First-principles data

tetragonal Sc2SiSe (space group P4/mmm) by DFT-r2SCAN => states at the Fermi level per eV per atom of its element (Sc 3d) 0.28, states at the Fermi level per eV per atom of its element (Si 3p) 0.25, states at the Fermi level per eV per atom of its element (Se 4p) 0.029
CdBr2 on ZrSeS by r2SCAN+rVV10 => binding energy 11.1 meV/Å², spacing 3.40 Å, interface dipole -0.0571 eV
tetragonal Sr2PtGa4Sn2 (space group I4/mmm) by DFT-r2SCAN => electrons per atom (filled shells, Pt 5d) 9.0, band centre from the Fermi level (filled shells, Pt 5d) -3.86 eV, electrons per atom (filled shells, Ga 4s) 1.4, band centre from the Fermi level (filled shells, Ga 4s) -6.04 eV, electrons per atom (filled shells, Ga 4p) 2.2, band centre from the Fermi level (filled shells, Ga 4p) -3.21 eV
tetragonal V5Ga2Ge (space group I4/mcm) by DFT-r2SCAN => field gradient Vzz (Ga) -3.50 ×10²¹ V/m², field gradient's asymmetry (Ga) 0.06, quadrupole coupling size (Ga) 14.5 MHz, highest NQR line (Ga) 7.23 MHz, field gradient Vzz (Ge) 2.17 ×10²¹ V/m², field gradient's asymmetry (Ge) 0.00
cubic cobalt aluminide (110) on orthorhombic sodium pentasulfide (110) by r2SCAN+rVV10 with HSE06 band edges (remark: this method failed a lab check: a barrier's change between two metals on one substrate) => electron barrier 1.39 eV, hole barrier 1.39 eV
triclinic Cs2Cu2P6O18·8H2O (space group P-1) by r2SCAN+U => nearest neighbours (H–O) 0.97 Å, nearest neighbours (P–O) 1.48 Å, nearest neighbours (Cu–O) 1.96 Å, nearest neighbours (Cs–O) 3.07 Å
monoclinic Zr2Ni6Si (space group C2/m) by DFT-r2SCAN => unscreened plasma energy of free electrons 3.27 eV, least unscreened plasma energy over polarisations 2.92 eV, lowest plasmon 16.29 eV, plasmonic quality −ε1/ε2 at 633 nm 0.26, sunlight absorbed by an opaque piece 38 %, daylight through a 10 nm film 26 %
orthorhombic Ti3Ru (space group Immm) by DFT-r2SCAN => volume 15.7 Å³ per atom
AgInGeSe4 (space group I-4), +1.5% uniaxial strain along [001] by MACE-MPA-0 (machine-learned potential) => lowest optical phonon at the zone centre (negative if imaginary) 45.83 cm⁻¹
Y4Mg3Ru2 (space group P2/m) by DFT-r2SCAN => elastic constant (C46) -4.5 GPa
Ta2Pt9Zn (space group P4/mmm) by DFT-r2SCAN => mean Bader basin volume (Ta) 11.6 Å³, mean Bader basin volume (Pt) 16.8 Å³, mean Bader basin volume (Zn) 10.5 Å³
SrZn2Ge2 (space group I4/mmm) by DFT-r2SCAN => field gradient Vzz (Sr) 2.17 ×10²¹ V/m², field gradient's asymmetry (Sr) 0.00, quadrupole coupling size (Sr) 16.0 MHz, highest NQR line (Sr) 2.67 MHz, field gradient Vzz (Zn) -2.28 ×10²¹ V/m², field gradient's asymmetry (Zn) 0.00
trigonal BaMg2Sb2 (space group P-3m1), n-type conduction by r2SCAN + SOC (remark: The undoped crystal's own electrons and holes change the coefficient by 10 μV/K or more up to 10¹⁸ per cm³ at 900 K, and the second set's often at heavier doping and lower temperature too. Those values hang on the gap, and on giving electrons and holes the same relaxation time. r2SCAN usually makes a gap too narrow. HSE06 gives these bands a gap of 1.14 eV) => Seebeck coefficient at 900 K (doping 1e+18 per cm³) -619 μV/K, Seebeck coefficient at 900 K (doping 1e+19 per cm³) -469 μV/K, Seebeck coefficient at 900 K (doping 1e+20 per cm³) -275 μV/K, Seebeck coefficient at 900 K (doping 1e+21 per cm³) -103 μV/K
zinc selenide/InGaAs (In content 31.25%), coherently strained to (110)-oriented GaAs by HSE06 + SOC => hole barrier from the first layer into the second -1.116 eV, calculated first layer's gap 2.318 eV, calculated second layer's gap 0.901 eV
YAuGe (space group P63mc) by BEEF-vdW => density of states within about 0.2 eV of the Fermi level 0.216 states/eV per atom
orthorhombic NaOH·H2O (space group Pbca), hole transport by r2SCAN + SOC (remark: The holes are so heavy that they may hop rather than move in bands, which the calculation assumes) => Seebeck coefficient at 600 K (doping 1e+18 per cm³) 903 μV/K, Seebeck coefficient at 600 K (doping 1e+19 per cm³) 705 μV/K, Seebeck coefficient at 600 K (doping 1e+20 per cm³) 507 μV/K, Seebeck coefficient at 600 K (doping 1e+21 per cm³) 310 μV/K